Simulation summary

Formula & Symmetry & Theory & N(EF) including spin-orbit coupling [per eV per atom] & Atomisation energy per atom including spin-orbit effects [eV atom⁻¹] \\
\hline
TaMn2Co3 & Cmmm & DFT-r2SCAN & 0.32 & 4.89 \\